| crystal | symmetry | case | method | result |
|---|---|---|---|---|
| Sn3Se4Te2 | P3m1 | on the lattice of Mo3Se4Te2 | rev-vdW-DF2 | density of states within about 0.2 eV of the Fermi level 0.657 states/eV per atom |
| Fe-Ir compound Fe5Ir | Cmmm, #65 | (010) facet, 8.6 Å film | DFT (PBEsol) | density of states within about 0.2 eV of the Fermi level 1.399 states/eV per atom; largest spin moment on one atom 2.955 μB |
| PbO2 (lead oxide) | C2/m, #12 | - | DFT (LDA) | density of states within about 0.2 eV of the Fermi level 0.133 states/eV per atom |
| Fe-Pt-Cu compound FePt3Cu2 | P4/mmm, #123 | - | hybrid DFT (HSE06) | density of states within about 0.2 eV of the Fermi level 0.152 states/eV per atom; spin polarisation near the Fermi level 4.78 %; largest spin moment on one atom 3.765 μB |
| Fe-Rh compound Fe3Rh2 | P4/mmm, #123 | - | DFT (r2SCAN) | density of states within about 0.2 eV of the Fermi level 0.460 states/eV per atom; spin polarisation near the Fermi level -58.55 %; largest spin moment on one atom 3.511 μB |
| Na-Ga-Sn compound NaGaSn | P6_3/mmc, #194 | - | MS2 | density of states within about 0.2 eV of the Fermi level 0.080 states/eV per atom |
| P4Te3 | R-3m, #166 | - | DFT (r2SCAN) | density of states within about 0.2 eV of the Fermi level 0.143 states/eV per atom; shear modulus (Hill average) 17.18 GPa; Young's modulus (Hill average) 42.72 GPa; elastic constant C11 107.8 GPa; elastic constant C12 43.21 GPa; elastic constant C13 26.05 GPa |
| TiMoS2Te2 | P3m1 | on the lattice of ZrMoS2Te2 | r2SCAN+D3(BJ) | density of states within about 0.2 eV of the Fermi level 0.438 states/eV per atom |
| Sc-Zr-Al compound ScZr2Al6 | P6/mmm, #191 | - | HISS | density of states within about 0.2 eV of the Fermi level 0.286 states/eV per atom |
| Cd-Pt-Ag compound Cd2PtAg | P4/mmm, #123 | on the lattice of Mg2PtAg | DFT (LDA) | density of states within about 0.2 eV of the Fermi level 0.306 states/eV per atom; mean Fermi velocity 10.12 10⁵ m/s |
| Ti3C (titanium carbide) | R-3c, #167 | - | DFT (PBEsol) | density of states within about 0.2 eV of the Fermi level 0.815 states/eV per atom |